DFT results

Within r2SCAN+rVV10, Li2SiTe3 [Cmc21] is found to have a unit-cell volume of 704.6 Å³ and a number of atoms in the cell of 24.
Within r2SCAN meta-GGA, Sr4Y4Mn2Fe3Zr3O24 [P21/c] is found to have a volume of the unit cell (80 atoms) of 975.2 Å³.
ZnO [I4/m] was studied in r2SCAN meta-GGA, where its cell volume (Z = 8) equals 224.3 Å³.
CaTiF6 [Fm-3m] was studied in DFT (PBEsol), where its unit-cell volume equals 556.1 Å³ and its number of atoms in the cell equals 32.
ZrMoC2 [P63/mmc] was studied in r2SCAN meta-GGA, where its unit cell volume (8 atoms) equals 91.38 Å³ and its volume per atom equals 11.42 Å³.
HfTiNb2N4 [P2/m] was studied in SevenNet-0 (machine-learned potential), where its unit cell volume equals 87.00 Å³ and its number of formula units Z equals 1.
Within DFT (PBE), TiO2 [P3221] is found to have a unit cell volume (9 atoms) of 181.3 Å³ and a volume per atom of 20.15 Å³.
Li2Sn2BrCl5 [P1] was studied in MACE-MPA-0 (machine-learned potential), where its unit cell volume (10 atoms) equals 273.7 Å³.
Within DFT-LDA, BaMgTe2 [Cm] is found to have a cell volume V of 257.6 Å³, a number of atoms in the cell of 8 and a volume per atom of 32.19 Å³.
Within HISS, ZrTiVN4 [Cmc21] is found to have a unit cell volume (Z = 4) of 275.8 Å³.
Mg3Cu3Sb4 [P-43m] was studied in DFT (PBEsol), where its conventional cell volume (10 atoms) equals 238.0 Å³.
Within PET-MAD-S 1.6+D3(BJ) (machine-learned potential), TiAsCl [P3m1] is found to have a cell volume (3 atoms) of 61.80 Å³.